DFT results

formula  symmetry  system  theory  Sommerfeld coefficient γ [mJ/(mol K²)]  measured
YNi2Ga  P63/mmc  -  PBEsol+DMFT  5.960  -
Nb-Al compound Nb2Al  Fmmm, orthorhombic  -  PBEsol+DMFT  5.613  -
Ru2GeAl  P4/mmm  -  PBEsol+DMFT  4.804  -
TiN  Pm-3m  -  PBEsol+DMFT  4.370  TiN (B1, Fm-3m): Sommerfeld coefficient = 3.3 mJ/(mol K²) (low-temperature specific heat)
Ru-Co compound RuCo8  I4/mmm, tetragonal  -  PBEsol+DMFT  73.665  -
titanium hafnium nitride Ti2HfN3  Immm, orthorhombic  -  PBEsol+DMFT  6.936  -
yttrium nickel aluminum germanide Y2NiAl4Ge2  I4/mmm, tetragonal  -  PBEsol+DMFT  8.334  -
Ta-Rh-Co-Cd compound TaRhCoCd  I-4m2, tetragonal  -  PBEsol+DMFT  4.684  -
Co-Cu-Sn compound CoCu2Sn2  P3m1, trigonal  at 16 GPa  PBEsol+DMFT  5.630  -
niobium tungsten oxide Nb3WO8  Pm-3m, cubic  -  PBEsol+DMFT  107.64  -
Y-Mn-Sn compound Y6MnSn2  -  film with its surfaces parallel to the (10-10) planes, about 14 Å thick (on the ordered crystal's own axes), with Ge for the outermost Sn  PBEsol+DMFT  25.902  -
ThCr2Si2-type BaRh2As2  I4/mmm  -  PBEsol+DMFT  8.765  -